Computed values

When AlK3P2 [Ibam, No. 72] is calculated with r2SCAN, the unit cell volume (24 atoms) is 691.7 Å³.